compound  symmetry  method  remark  result
Ba2InNbO6  Fm-3m  r2SCAN  -  mean Bader charge on barium atoms 1.59 e; mean Bader charge on indium atoms 1.98 e; mean Bader charge on niobium atoms 2.85 e; mean Bader charge on oxygen atoms -1.34 e
TiAl3 on AlN(0001)  -  r2SCAN with HSE06 band edges  this method failed its lab check  n-SBH 2.94 eV; p-SBH 2.66 eV